Cu4Sn2BiSb (space group F222) | PBEsol (remark: doubtful: the cell's symmetry or starting geometry may have kept it from a lower structure) | formation energy from the elements 0.18 eV per atom
diamond (carbon), arsenic at a substitutional site neighboring aluminum at a substitutional site | HSE06 | spin magnetic moment in the +2 charge state 0 μ_B | spin magnetic moment in the +1 charge state 1 μ_B | spin magnetic moment in the 0 charge state 0 μ_B